BaSrBiTaO$_6$ (P2$_1$) (temperature: 300, carriers: holes, doping: 19) was studied in r2SCAN, where its AMSET hole mobility along the second-best axis at 300 K equals 18 cm2/V·s, its fraction of hole scattering due to polar phonons in the pure crystal at 300 K equals 93 %, its 1/τ$_{POP}$ (holes, pure crystal, 300 K) equals 93.7 per ps, its AMSET carrier mobility at a p-type doping level of 10¹⁹ cm⁻³ and T = 300 K equals 31 cm2/V·s, its AMSET-predicted p-type electrical conductivity at a carrier density of 10¹⁹ cm⁻³ and T = 300 K equals 49 S/cm and its DP constant for holes equals 3.5 eV. Within r2SCAN, MgS$_2$ (Pa$\bar{3}$) (temperature: 300, carriers: holes, doping: 19) is found to have an AMSET hole mobility along the second-best axis at 300 K of 23 cm2/V·s, a fraction of hole scattering due to polar phonons in the pure crystal at 300 K of 93 %, a 1/τ$_{POP}$ (holes, pure crystal, 300 K) of 64.7 per ps, an AMSET carrier mobility at a p-type doping level of 10¹⁹ cm⁻³ and T = 300 K of 16 cm2/V·s, an AMSET-predicted p-type electrical conductivity at a carrier density of 10¹⁹ cm⁻³ and T = 300 K of 26 S/cm and a maximum p-type thermoelectric figure of merit at 300 K (assumed κ$_L$) of 0.74.